With r2SCAN with HSE06 band edges, we obtain for a substitutional Mg impurity at the Cu site in KCu₄AsS₄ in P2₁ (2a site at (0.42, 0.12, 0.87)) a unpaired electrons (charge +1) of 0.00, a unpaired electrons (charge 0) of 1 and a unpaired electrons (charge -1) of 0.00. With r2SCAN+rVV10 with HSE06 band edges, we obtain for a S-on-Cd antisite defect in ordered CdSe₀.₇₅S₀.₂₅ in Pmn2₁ (2a site at (0, 0.83, 0.48)) (remark: further charges may be stable) a unpaired electrons (charge +2) of 0.00, a unpaired electrons (charge +1) of 1, a unpaired electrons (charge 0) of 0.00 and a unpaired electrons (charge -2) of 0.00. Calculations on a S-on-Cd antisite defect in ordered Mg₀.₂Cd₀.₈S in I-4 with r2SCAN+rVV10 with HSE06 band edges yield a unpaired electrons (charge +2) of 0.00, a unpaired electrons (charge +1) of 1, a unpaired electrons (charge 0) of 0.00, a unpaired electrons (charge -1) of 1 and a unpaired electrons (charge -2) of 0.00. Calculations on Al vacancy in ZnAlSbTe in R3m with r2SCAN+rVV10 with HSE06 band edges (remark: further charges may be stable) yield a unpaired electrons (charge +1) of 0.00, a unpaired electrons (charge -2) of 1 and a unpaired electrons (charge -3) of 0.00. With r2SCAN with HSE06 band edges, we obtain for a substitutional Sr impurity at the Cs site in Cs₄Mg₃H₁₀ in Cmce (on the 8f position with (x, y, z) = (0, 0.05, 0.36)) (remark: further charges may be stable) a unpaired electrons (charge +1) of 0.00 and a unpaired electrons (charge 0) of 1. With r2SCAN+rVV10 with HSE06 band edges, we obtain for a substitutional O impurity at the P site in ordered InAs₀.₅P₀.₅ in I-42d a unpaired electrons (charge +1) of 0.00 and a unpaired electrons (charge 0) of 1. Calculations on interstitial H in Na₂PdP₂O₇ in C2/c with r2SCAN with HSE06 band edges yield a unpaired electrons (charge +1) of 0.00 and a unpaired electrons (charge 0) of 1. With r2SCAN with HSE06 band edges, we obtain for a substitutional As impurity at the Se site in zinc-blende BeSe in F-43m (remark: further charges may be stable) a unpaired electrons (charge 0) of 1 and a unpaired electrons (charge -1) of 0.00. Calculations on a substitutional Cl impurity at the O site in thortveitite (Sc₂Si₂O₇) in C2/m (2c position, (x, y, z) = (0, 0, 0.5)) with r2SCAN with HSE06 band edges yield a unpaired electrons (charge +1) of 0.00, a unpaired electrons (charge 0) of 1 and a unpaired electrons (charge -1) of 0.00. Calculations on F on O's site in BiZn2VO6 in P-1 (site 2i at 0.36 0.19 0.49) with r2SCAN with HSE06 band edges (remark: further charges may be stable) yield a unpaired electrons (charge +1) of 0.00 and a unpaired electrons (charge 0) of 1. Calculations on interstitial Si in Al₇BN₈ in Cm with r2SCAN with HSE06 band edges yield a unpaired electrons (charge +4) of 0.00, a unpaired electrons (charge +2) of 0.00, a unpaired electrons (charge +1) of 1, a unpaired electrons (charge 0) of 0.00 and a unpaired electrons (charge -1) of 1. Calculations on a Ba-on-Pd antisite defect in BaPd(PO₄)₂ in C2/m with r2SCAN with HSE06 band edges (remark: further charges may be stable) yield a unpaired electrons (charge 0) of 0.00, a unpaired electrons (charge -1) of 1 and a unpaired electrons (charge -2) of 0.00. With r2SCAN with HSE06 band edges, we obtain for N vacancy in K3P6N11 in P4132 (site 12d at 0.12 0.2 0.45) (remark: further charges may be stable) a unpaired electrons (charge +1) of 0.00, a unpaired electrons (charge 0) of 1, a unpaired electrons (charge -1) of 0.00, a unpaired electrons (charge -2) of 1 and a unpaired electrons (charge -3) of 0.00. With r2SCAN+rVV10 with HSE06 band edges, we obtain for the Sb self-interstitial in K₆Na₃GaSb₄ in P6₃/mmc a unpaired electrons (charge +1) of 0.00, a unpaired electrons (charge 0) of 1, a unpaired electrons (charge -1) of 0.00 and a unpaired electrons (charge -2) of 1. With r2SCAN with HSE06 band edges, we obtain for a vacancy on the O sublattice in La₄SiO₈ in Pnma (8d site (0.0, 0.51, 0.26)) a unpaired electrons (charge +2) of 0.00 and a unpaired electrons (charge +1) of 1. Calculations on a substitutional F impurity at the Se site in pyrite-type RuSe₂ with r2SCAN with HSE06 band edges yield a unpaired electrons (charge +1) of 0.00 and a unpaired electrons (charge 0) of 1.